Computed values

r2SCAN+U shifted to the HSE06 gap gives AlNbVO6 (P42nm) an onset of direct absorption at 1 per μm of 3.14 eV, a theoretical onset above band gap of 0.14 eV, an onset of direct absorption at 10 per μm of 4.19 eV, a direct absorption at 589 nm of 0.00 per μm and an efficiency of an ideal solar cell 0.5 μm thick by direct absorption of 2.3 %.